{"compound": "Ta2NbMoS8", "space_group": "Pmm2", "method": "r2SCAN+rVV10", "electric field gradient (EFG) Vzz at niobium nuclei [×10²¹ V/m²]": -7.57, "EFG asymmetry parameter η at the Nb site": 0.14, "absolute value of the nuclear quadrupole coupling constant of niobium [MHz]": 58.5, "maximum niobium nuclear quadrupole resonance (NQR) frequency [MHz]": 9.74, "electric field gradient (EFG) Vzz at molybdenum nuclei [×10²¹ V/m²]": -7.34, "EFG asymmetry parameter η at the Mo site": 0.08}
{"compound": "KBeAs", "space_group": "P-6m2", "system": "on the lattice of KBeP", "method": "HSEsol", "calculated direct band gap [eV]": 1.640}